{"compound": "ZnPdPt2O6", "space_group": "#65", "method": "r2SCAN", "conventional cell volume [Å³]": 223.0, "number of atoms in the cell": 20}
{"compound": "TiNbTa4", "space_group": "#216", "method": "LDA", "conventional cell volume [Å³]": 429.3, "number of atoms in the cell": 24, "volume per atom [Å³]": 17.89}
{"compound": "Na3OI", "space_group": "#221", "method": "PBEsol", "conventional cell volume (Z = 1) [Å³]": 102.0}
{"compound": "LaPd6Sn", "space_group": "#225", "method": "LDA", "conventional cell volume (32 atoms) [Å³]": 519.4}
{"compound": "ordered AgAlTe0.5Se1.5", "space_group": "#5", "method": "r2SCAN+rVV10", "conventional cell volume [Å³]": 410.7, "number of atoms in the cell": 16}
{"compound": "MgRh2Al", "space_group": "#225", "method": "AM05", "conventional cell volume [Å³]": 221.3, "number of atoms in the cell": 16}
{"compound": "orthorhombic manganese monophosphide", "method": "r2SCAN", "conventional cell volume (8 atoms) [Å³]": 98.72}
{"compound": "InGaS3", "space_group": "#12", "method": "r2SCAN", "conventional cell volume [Å³]": 436.9, "number of formula units Z": 4}
{"compound": "CsF2", "space_group": "I4/mmm", "method": "SevenNet-l3i5 (machine-learned potential)", "remark": "doubtful: it relaxed to a cell whose proportions differ from the given one's by over 8%", "conventional cell volume (6 atoms) [Å³]": 138.6}
{"compound": "Li4NiFe3O8", "space_group": "#10", "method": "r2SCAN", "conventional cell volume [Å³]": 140.5, "number of formula units Z": 1}
{"compound": "half-Heusler ScNiSb", "method": "PBEsol+SOC", "conventional cell volume (12 atoms) [Å³]": 220.0}
{"compound": "Cs3SnPb2Br9", "space_group": "#164", "method": "MACE-MPA-0 (machine-learned potential)", "conventional cell volume [Å³]": 640.5, "number of atoms in the cell": 15, "volume per atom [Å³]": 42.70}
{"compound": "RhMo2Te4", "space_group": "P-1", "method": "r2SCAN+rVV10", "conventional cell volume (Z = 2) [Å³]": 307.2}
{"compound": "Ta2CoMo6", "space_group": "#12", "method": "PBEsol", "conventional cell volume [Å³]": 276.1, "number of atoms in the cell": 18}
{"compound": "LaNiCu2", "space_group": "#160", "method": "r2SCAN+rVV10", "conventional cell volume (hexagonal axes) [Å³]": 212.0, "number of formula units Z": 3, "volume per atom [Å³]": 17.67}
{"compound": "HfRe3N6", "space_group": "#193", "method": "PBEsol", "conventional cell volume [Å³]": 224.8, "number of atoms in the cell": 20}